* Mo₃V₂HfSi₃ (No. 38): GGA-PBEsol volume of the conventional unit cell (18 atoms) 262.7 Å³
* V₄Zr₄SiGe₃ (No. 6): GGA-PBEsol volume of the conventional unit cell (12 atoms) 195.9 Å³, volume per atom 16.32 Å³
* Ti2NbBi (P4/mmm): MS-B86bl volume of the conventional unit cell (Z = 1) 75.73 Å³
* MoTbB₄ (No. 55): r²SCAN volume of the conventional unit cell (24 atoms) 255.1 Å³, volume per atom 10.63 Å³
* YLa₂C₃O₉F₃ (No. 38): r2SCAN+D3(BJ)-ATM volume of the conventional unit cell 426.2 Å³, number of formula units Z 2
* Al₂GaBP₄ (No. 6): GFN1-xTB (tight binding) volume of the conventional unit cell (16 atoms) 307.5 Å³
* Bi₈Mg₄EuSr₃ (No. 38): GGA-PBEsol volume of the conventional unit cell 969.9 Å³, number of formula units Z 2, volume per atom 30.31 Å³
* BSF (No. 160): rev-vdW-DF2 volume of the conventional unit cell (hexagonal axes, 9 atoms) 123.8 Å³
* CuNi₈ (No. 139): GGA-PBEsol volume of the conventional unit cell 188.5 Å³, number of atoms in the cell 18
* TeO2 (P21/c): GGA-PBEsol volume of the conventional unit cell 183.7 Å³, number of formula units Z 4, volume per atom 15.31 Å³
* NaLiTiF6 (P312): r²SCAN volume of the conventional unit cell (9 atoms) 101.4 Å³
* SnCu₂BeSeS₃ (No. 1): SevenNet-0 (machine-learned potential) volume of the conventional unit cell 155.9 Å³, number of formula units Z 1, volume per atom 19.48 Å³
* alpha-Y2Si2O7 (P-1): r²SCAN volume of the conventional unit cell (44 atoms) 525.8 Å³
* Cu₃AgO₂ (No. 166): GGA-PBE volume of the conventional unit cell (hexagonal axes) 269.8 Å³, number of formula units Z 3, volume per atom 14.99 Å³
* LiPd₈ (No. 139): vdW-DF3-opt1 volume of the conventional unit cell 260.5 Å³, number of atoms in the cell 18
* CoFeSn₂Zr₂ (No. 90): r²SCAN (remark: doubtful) volume of the conventional unit cell (Z = 2) 221.0 Å³
* LaCu3Si2 (C2/m): r²SCAN volume of the conventional unit cell 392.4 Å³, number of atoms in the cell 24
* Ag2SnWO6 (R-3): PET-OMat-S (machine-learned potential) volume of the conventional unit cell (hexagonal axes) 374.7 Å³, number of formula units Z 3, volume per atom 12.49 Å³
* K4TeSe (P4/mmm): r²SCAN volume of the conventional unit cell (6 atoms) 249.6 Å³, volume per atom 41.61 Å³
* ScRb₂O₆Cl (No. 225): MACE-MPA-0 (machine-learned potential) volume of the conventional unit cell (40 atoms) 513.9 Å³, volume per atom 12.85 Å³
* RuAl₃O₆ (No. 13): r²SCAN volume of the conventional unit cell (Z = 4) 361.6 Å³
* GaAuS₂ (No. 122): GGA-PBEsol volume of the conventional unit cell (Z = 4) 338.4 Å³
* LiClF₄ (No. 82): GGA-PBEsol volume of the conventional unit cell 183.9 Å³, number of formula units Z 2
* Sr4MgFe3O12 (Im-3m): r2SCAN+U volume of the conventional unit cell 458.8 Å³, number of formula units Z 2